Q: What does r2SCAN give for lithium borocarbide (Cmce)?
A: The cell volume is 202.1 Å³ and the number of atoms in the cell is 24.

Task: estimate the rev-vdW-DF2 result for PtMoSe3Te (Pm).
Answer: volume of the conventional unit cell (6 atoms) 132.9 Å³ and volume per atom 22.15 Å³

Q: What does r2SCAN give for rubidium azide (P4/mmm)?
A: The unit-cell volume (Z = 1) is 77.92 Å³.

Q: What does PET-OMat-S (machine-learned potential) give for Hf1 Nb1 Si1 (Ima2)?
A: The unit cell volume (12 atoms) is 209.9 Å³ and the volume per atom is 17.49 Å³.

Task: estimate the PBEsol result for Ge2 Si3 (Imma).
Answer: volume of the conventional unit cell 420.3 Å³, number of formula units Z 4 and volume per atom 21.01 Å³

Q: What does r2SCAN+rVV10 give for B2 Ba2 Mn1 O6 (R-3m) (remark: not the ground state)?
A: The volume of the conventional unit cell (hexagonal axes, 33 atoms) is 418.8 Å³.

Task: estimate the HSE06 result for Ce1 Ge1 Li1 (P6_3/mmc) (remark: doubtful: the run may have ended in a false, metastable or unconverged electronic or spin state).
Answer: unit cell volume 127.9 Å³ and number of atoms in the cell 6

Q: What does r2SCAN give for Mg2 Pd3 Sn1 (P-3m1)?
A: The unit cell volume is 98.28 Å³ and the number of formula units Z is 1.

Task: estimate the rev-vdW-DF2 result for Cd1 O2 Sn1 (Pm).
Answer: unit-cell volume 71.87 Å³ and number of atoms in the cell 4

Task: estimate the SevenNet-l3i5 (machine-learned potential) result for Al1 Cd1 Cl1 S2 (P2/m).
Answer: cell volume V (5 atoms) 119.0 Å³

Task: estimate the PBEsol result for Al1 Co1 Cu1 Ni1 (Pmmm).
Answer: unit-cell volume (4 atoms) 44.47 Å³ and volume per atom 11.12 Å³

Q: What does HSE06 give for Br1 Cs1 I1 (Cm)?
A: The unit cell volume is 663.6 Å³ and the number of atoms in the cell is 12.

Task: estimate the PBEsol+D3(BJ) result for Cu1 I4 In1 (C2/m).
Answer: cell volume V 361.6 Å³ and number of atoms in the cell 12

Task: estimate the r2SCAN result for F5 Mn2 Na1 (P-42m).
Answer: unit-cell volume 107.2 Å³ and number of atoms in the cell 8

Q: What does HSE06 give for Ga2 S11 Se1 Y6 (Cm)?
A: The volume of the unit cell is 921.4 Å³ and the number of formula units Z is 2.

Q: What does r2SCAN give for Y3Sc4Pd4 (Immm)?
A: The volume of the conventional unit cell (22 atoms) is 491.0 Å³.

Q: What does r2SCAN give for Cu3 Sn1 (Pm-3m)?
A: The volume of the conventional unit cell (4 atoms) is 56.12 Å³ and the volume per atom is 14.03 Å³.

Task: estimate the RPBE result for zinc-blende ZnS.
Answer: cell volume (8 atoms) 167.4 Å³

Task: estimate the HSEsol result for Ca8Ga12O25(O2) (R3m).
Answer: unit cell volume (hexagonal axes, Z = 3) 2164 Å³ and volume per atom 15.35 Å³

Q: What does r2SCAN give for Mn2 Na1 O4 (P4_122)?
A: The volume of the conventional unit cell is 307.7 Å³ and the number of formula units Z is 4.

Task: estimate the r2SCAN+U result for Mn3 O20 Pd7 (P2/m).
Answer: volume of the unit cell (Z = 1) 334.2 Å³

Q: What does PBE give for C1 N2 Nb1 Ta2 (P3m1)?
A: The cell volume (6 atoms) is 66.67 Å³ and the volume per atom is 11.11 Å³.

Task: estimate the r2SCAN result for Er2 Hf1 Na2 S6 (C2/m).
Answer: conventional cell volume 512.8 Å³ and number of formula units Z 2

Q: What does vdW-DF3-opt2 give for Ag1 Ca1 Ge1 Si2 (I4mm)?
A: The unit cell volume (Z = 2) is 196.3 Å³.

Task: estimate the LDA result for InI3O9 (P63) (remark: doubtful: it relaxed to a cell whose proportions differ from the given one's by over 8%).
Answer: conventional cell volume 377.5 Å³, number of atoms in the cell 26 and volume per atom 14.52 Å³

Task: estimate the PBEsol result for Ga1 Pd1 Y2 (P4/mmm).
Answer: unit cell volume 85.50 Å³, number of atoms in the cell 4 and volume per atom 21.38 Å³

Task: estimate the PBEsol result for KVTe3 (C2221).
Answer: volume of the conventional unit cell (Z = 4) 588.8 Å³

Q: What does r2SCAN give for N1 P3 Pt2 (P2_1)?
A: The unit-cell volume (Z = 2) is 170.4 Å³.

Q: What does r2SCAN give for NdGaO3 (R-3c)?
A: The volume of the conventional unit cell (hexagonal axes, Z = 6) is 344.1 Å³.

Q: What does r2SCAN give for Pd2 Sc1 Si2 (I4/mmm)?
A: The unit cell volume (Z = 2) is 160.0 Å³ and the volume per atom is 16.00 Å³.

Q: What does rigid-ion Morse (force field) give for silica (C2/m)?
A: The volume of the conventional unit cell is 158.8 Å³ and the number of atoms in the cell is 18.

Task: estimate the r2SCAN result for La1 Ni2 Sb1 Sn1 (P4/nmm).
Answer: unit cell volume (10 atoms) 200.8 Å³